Task: estimate the r²SCAN+rVV10 with HSE06 band edges result for ceria(111) on a magnesium bromide (0001) substrate.
Answer: VBO (CeO<sub>2</sub> relative to MgBr<sub>2</sub>) 1.10 eV and CBO (CeO<sub>2</sub> relative to MgBr<sub>2</sub>) -0.886 eV

Task: estimate the r²SCAN+rVV10 with HSE06 band edges result for gallium antimonide (111)A on a GST(0001) substrate.
Answer: VBO (GaSb relative to Ge<sub>2</sub>Sb<sub>2</sub>Te<sub>5</sub>) 0.441 eV and CBO (GaSb relative to Ge<sub>2</sub>Sb<sub>2</sub>Te<sub>5</sub>) 0.723 eV

Task: estimate the r²SCAN+rVV10 with HSE06 band edges result for Fm-3m BaF2(111) on F-43m AlP(110).
Answer: VBO (BaF<sub>2</sub> relative to AlP) -5.47 eV and CBO (BaF<sub>2</sub> relative to AlP) 1.10 eV

Task: estimate the r²SCAN+rVV10 with HSE06 band edges result for iron diarsenide (101) on an AlInP<sub>2</sub>(100) [zincblende (110)] substrate.
Answer: VBO (FeAs<sub>2</sub> relative to AlInP<sub>2</sub>) 0.30 eV and CBO (FeAs<sub>2</sub> relative to AlInP<sub>2</sub>) -0.56 eV